DFT results

VASP (PBEsol with hybrid band edges) predicts that GaAs grown at 900 °C (anion share 1) with Zn at a doping level of 10^19.3 cm⁻³ has a log10 of the holes per cm³ of 19.20 and a supersaturation of -0.394 eV.